Calculated properties

According to DFT-PBE, NbC in P-6m2 has a density of states within about 0.2 eV of the Fermi level of 0.832 states/eV per atom, a mean Fermi velocity of 3.600 10⁵ m/s, a Drude plasma energy (mean over directions) of 5.347 eV, a Drude plasma energy (in the basal plane) of 5.519 eV, a Drude plasma energy (along c) of 4.984 eV and a resistivity times mean free path, ρλ (mean over directions) of 7.130 10⁻¹⁶ Ω m².
According to DFT-PBE, RhO2 in P42/mnm (-4.5% biaxial strain in the (110) plane, other dimensions held) has a density of states within about 0.2 eV of the Fermi level of 0.561 states/eV per atom, an energy relative to the unstrained cell of 101.3 meV/atom and a mean in-plane stress, positive in tension of -38.15 GPa.
According to DFT-PBEsol, yttrium carbide (Y2C) in R-3m has a density of states within about 0.2 eV of the Fermi level of 0.917 states/eV per atom, a mean Fermi velocity of 2.226 10⁵ m/s, a Drude plasma energy (mean over directions) of 2.564 eV, a Drude plasma energy (in the basal plane) of 2.883 eV, a Drude plasma energy (along c) of 1.761 eV and a resistivity times mean free path, ρλ (mean over directions) of 18.14 10⁻¹⁶ Ω m².
According to DFT-PBE, rocksalt TaC (ε_biax = +1.6% in the (001) plane) has a density of states within about 0.2 eV of the Fermi level of 0.324 states/eV per atom, a mean Fermi velocity of 9.424 10⁵ m/s, an energy relative to the unstrained cell of 13.17 meV/atom and a mean in-plane stress, positive in tension of 11.66 GPa.
According to DFT-PBE, a thin film exposing the (001) face of Mg-Cu-Al compound MgCuAl2 (around 7 angstroms thick, outermost aluminum swapped out for silicon) (remark: doubtful) has a density of states within about 0.2 eV of the Fermi level of 0.201 states/eV per atom.
According to DFT (LDA), vanadium zirconium titanium nitride (VZrTiN3) in I4mm (cell parameters taken from HfZrTiN3) has a density of states within about 0.2 eV of the Fermi level of 0.627 states/eV per atom and a largest spin moment on one atom of 0.025 μB.
At the WC level, OsSi in Pm-3m shows a density of states within about 0.2 eV of the Fermi level of 0.133 states/eV per atom.
According to DFT (r2SCAN), lead hydride (PbH2) in P42/mnm has a density of states within about 0.2 eV of the Fermi level of 0.136 states/eV per atom.
According to DFT (r2SCAN), the Ti-Ta-Nb compound TiTaNb2 in Fm-3m has a density of states within about 0.2 eV of the Fermi level of 1.787 states/eV per atom, a mean Fermi velocity of 4.220 10⁵ m/s, a Drude plasma energy (mean over directions) of 7.669 eV and a resistivity times mean free path, ρλ (mean over directions) of 4.138 10⁻¹⁶ Ω m².
According to DFT (LDA), the Ru-Ir-Ag-Ti compound RuIrAgTi in P3m1 has a density of states within about 0.2 eV of the Fermi level of 1.293 states/eV per atom and a mean Fermi velocity of 2.586 10⁵ m/s.
At the DFT-PBEsol level, the Cs-Bi compound CsBi in P4/mmm shows a density of states within about 0.2 eV of the Fermi level of 0.434 states/eV per atom, a mean Fermi velocity of 8.787 10⁵ m/s, a shear modulus (Hill average) of 19.95 GPa, a Young's modulus (Hill average) of 47.29 GPa, an elastic constant C11 of 57.77 GPa and an elastic constant C12 of 0.26 GPa.
At the DFT-PBE level, niobium ruthenium carbide (Nb2RuC) in P63/mmc shows a density of states within about 0.2 eV of the Fermi level of 0.624 states/eV per atom.
At the DFT-PBE level, the Ru-Rh-Ag-Ti compound RuRhAgTi in F-43m shows a density of states within about 0.2 eV of the Fermi level of 1.302 states/eV per atom and a mean Fermi velocity of 2.281 10⁵ m/s.
According to PW91, Pb2Ag2CTe in P-6m2 (on the lattice of Ba2Ag2CTe) has a density of states within about 0.2 eV of the Fermi level of 0.360 states/eV per atom.
At the AM05 level, ruthenium niobium nitride (RuNbN2) in P-3m1 (cell parameters taken from TaNbN2) shows a density of states within about 0.2 eV of the Fermi level of 0.804 states/eV per atom.
According to revPBE, cubic ReO3 in Pm-3m (at 20 GPa) has a density of states within about 0.2 eV of the Fermi level of 0.200 states/eV per atom and a mean Fermi velocity of 9.295 10⁵ m/s.